Computed values

Q: What does PET-OMat-S (machine-learned potential) give for Ga6Fe5Mn (space group No. 71) (remark: not the ground state)?
A: The volume of the unit cell is 310.8 Å³, the number of formula units Z is 2 and the volume per atom is 12.95 Å³.